According to HSE06, Cu$_4$HfPt in #216 has a minimum optical phonon frequency ω$_{min}$ at the Γ point (imaginary modes negative) of 91.97 cm-1.

At the HSE06+D3 level, C$_4$Cl$_3$CoO$_4$Si in #146 shows a minimum optical phonon frequency ω$_{min}$ at the Γ point (imaginary modes negative) of 48.54 cm-1.